Calculated properties

We ran r2SCAN+rVV10 on TaW2Se2S4 (space group P3m1) and found that its transport spin polarisation is -39 %.
We ran r2SCAN+rVV10 on the 2D heterostructure WTeS/PdS$_{2}$ and found that its interlayer binding energy is 16.64 meV Å⁻², its van der Waals gap is 3.223 Å and its interface dipole energy is 0.05 eV.
We ran r2SCAN+rVV10 shifted to the HSE06 gap on monoclinic Sc$_{2}$YLi$_{3}$Te$_{6}$ (space group C2/m) and found that its calculated energy difference ΔE (absorption onset minus band gap) is 0.80 eV, its energy at which direct absorption first reaches 10 per micrometre is 2.29 eV, its absorption coefficient at 589 nm from direct transitions is 0.11 per μm and its ideal solar cell efficiency for a 0.5 μm thick absorber with direct absorption only is 11.0 %.
We ran r2SCAN+rVV10 with HSE06 band edges on P213 RuSi(100) on P-3m1 MgAl2C2(10-11) and found that its valence band offset of the film with respect to the substrate is 0.54 eV and its conduction band offset of the film with respect to the substrate is -1.29 eV.
When Na4Er3TmSe8 (space group R-3m) is calculated with r2SCAN+rVV10, the shortest Tm–Se distance is 2.82 Å, the shortest Er–Se distance is 2.83 Å and the shortest Na–Se distance is 2.98 Å.
When trigonal SrCmIO$_{6}$ (space group P-31c) is calculated with DFT-r2SCAN, the average net Bader charge per Sr atom is 1.70 e, the average Bader charge of Cm is 2.17 e, the average net Bader charge per I atom is 3.64 e and the average net Bader charge per O atom is -1.25 e.
We ran DFT-r2SCAN on rhombohedral Pt$_{3}$Pd$_{5}$ (space group R-3m) and found that its formation energy per atom is -0.04 eV/atom.
When orthorhombic NpZnSr$_{2}$S$_{5}$ (space group Cmc2$_{1}$) is calculated with DFT-r2SCAN, the VBM-referenced center of mass of the occupied S 3p partial DOS is -1.94 eV.